Calculated properties

compound, space group, case, functional, remark, result
C4H6AgN3O3S, P-1, holes, HSE06 + SOC, "The holes are so heavy that they may hop rather than move in bands, which the calculation assumes", Seebeck coefficient S at T = 300 K and doping concentration 1e+18 cm⁻³ 765 μV K⁻¹; Seebeck coefficient S at T = 300 K and doping concentration 1e+19 cm⁻³ 567 μV K⁻¹; Seebeck coefficient S at T = 300 K and doping concentration 1e+20 cm⁻³ 368 μV K⁻¹; Seebeck coefficient S at T = 300 K and doping concentration 1e+21 cm⁻³ 169 μV K⁻¹
ZrNb, "Pmmn, #59", -, r2SCAN, -, R at λ = 450 nm 54 %; R at λ = 550 nm 56 %; R at λ = 633 nm 61 %; R at λ = 650 nm 63 %
PtS2 on MoTeS, -, -, r2SCAN+rVV10 with HSE06 band edges, this method failed a lab check: barrier for holes, valence band offset ΔEv (positive if lower in the top layer) 0.684 eV
Hg2BeTe3, Cmc21, "interstitial Te, in the growth that favours it most", r2SCAN+rVV10 with HSE06 band edges, -, formation energy with the Fermi level at midgap 1.93 eV
LaTaN₂O, "P2₁/m, #11", "(0 1 0) face, 3.9 Å slab", r2SCAN, -, E_surf 0.92 J m⁻²
MgBeTe₂, "I4̄2d, #122", at a temperature of 300 K, r2SCAN+rVV10, -, cubic-to-harmonic force ratio in percent at classical thermal displacements 20; % of heat-carrying phonon scattering from 4ph processes 13; 100 × κC/(κP + κC) 1
Y₂Pt₂O₇, "Imma, #74", -, HSE06, -, calculated direct gap Eg^dir 3.53 eV; ρ 8.67 g/cm³; signed distance to the hull of all other phases (positive above) 69 meV atom⁻¹
Sc₂Pd₂Zn, "Immm, #71", -, r2SCAN, -, EFG tensor eigenvalue Vzz for Sc -1.48 ×10²¹ V/m²; (Vxx − Vyy)/Vzz at the Sc site 0.81; absolute value of the nuclear quadrupole coupling constant of scandium 7.90 MHz; maximum scandium nuclear quadrupole resonance (NQR) frequency 1.57 MHz; EFG tensor eigenvalue Vzz for Pd 14.4 ×10²¹ V/m²; (Vxx − Vyy)/Vzz at the Pd site 0.37
Lu3TaO7, C2221, -, r2SCANh, -, V/N 12.7 Å^3/atom
chernovite (yttrium arsenate), -, hole carriers, r2SCAN + SOC, -, Seebeck coefficient S at T = 900 K and doping concentration 1e+18 cm⁻³ 874 μV K⁻¹; Seebeck coefficient S at T = 900 K and doping concentration 1e+19 cm⁻³ 676 μV K⁻¹; Seebeck coefficient S at T = 900 K and doping concentration 1e+20 cm⁻³ 478 μV K⁻¹; Seebeck coefficient S at T = 900 K and doping concentration 1e+21 cm⁻³ 281 μV K⁻¹
Mn2VSi, Fm-3m, -, r2SCAN, -, modulus of elasticity in shear 144 GPa; elastic modulus 363 GPa; Poisson's ratio (μ) 0.26; ρ 7.03 g/cm³; K 255 GPa; universal anisotropic index 0.18
a-ZrO₂–Co interface, -, -, r2SCAN, a learned potential made the glass, work function Φ of the detached electrode 4.379 eV; unrelaxed Wad 1.955 J m⁻²
ScPd₄Au, "Cmmm, #65", -, r2SCAN, "metallic, and in good metals electrons carry most of the heat", B/G 2.67; speed of sound (longitudinal) 4.57 km/s; shear wave velocity 2.29 km/s; mean sound velocity vm 2.56 km/s; θD 304 K; glass limit of κ_lat 0.81 W/mK
ordered Hf₀.₇₅Zr₀.₂₅N, "Pm3̄m, #221", -, PET-MAD-S 1.6 (machine-learned potential), -, ΔHf -1.93 eV atom⁻¹
Sc2CuAl, Fm-3m, -, r2SCAN, -, net magnetic moment μ 0.00 μB/atom
Pnma SrNbO3(100) on P-4m2 InGaSb2(100) [zincblende (110)], -, -, r2SCAN+rVV10 with HSE06 band edges, this method failed a lab check: a barrier's change between two metals on one substrate, electron barrier height 0.02 eV; hole barrier height 0.09 eV
Ag (silver), "Fm3̄m, #225", -, TM, -, DOS near EF (about ±0.2 eV) 0.271 states/eV per atom; average Fermi velocity 13.90 10⁵ m/s
Cs₂K₂NaLi₃Te₄, "Fmm2, #42", -, vdW-DF2, -, reciprocal of the direction-averaged inverse hole effective mass 0.903 m_0; ΔE_mix vs. P4mm CsKNa₂Te₂ and P4mm CsKLi₂Te₂ 8.417 meV atom⁻¹
BiScO3, R3c, -, r2SCAN with spin-orbit coupling, -, r2SCAN overall share of conduction-band-edge spins along a single axis 92 %; valley splitting energy at the top of the valence band with the r2SCAN meta-GGA 8 meV
CuZn(SO₄)₂, "P2₁/c, #14", -, r2SCAN, -, hull distance 0.0 meV atom⁻¹; E_coh 4.24 eV atom⁻¹; ρ 3.87 g/cm³
CaMgIn₄S₈, "R3m, #160", hole carriers, HSE06 + SOC, -, Seebeck coefficient S at T = 600 K and doping concentration 1e+18 cm⁻³ 763 μV K⁻¹; Seebeck coefficient S at T = 600 K and doping concentration 1e+19 cm⁻³ 566 μV K⁻¹; Seebeck coefficient S at T = 600 K and doping concentration 1e+20 cm⁻³ 372 μV K⁻¹; Seebeck coefficient S at T = 600 K and doping concentration 1e+21 cm⁻³ 198 μV K⁻¹
PbPa₂F₁₁, "Ibam, #72", -, r2SCAN, -, Pa magnetic moment 0.40 Bohr magnetons
SnSe2 on HgI2, -, -, r2SCAN+rVV10, -, binding energy Eb 9.38 meV/Å²; interfacial distance 3.62 angstrom; interfacial dipole 0.0170 eV
La₃BO₃N₂, "Pnma, #62", "point defect V_{N}, direct coordinates 0.24 0.25 0.3, Wyckoff symbol 4c", r2SCAN with HSE06 band edges, further charges may be stable, zero-phonon line for hole capture in charge state +2 1.30 eV; classical barrier for nonradiative hole capture in charge state +2 0.00 eV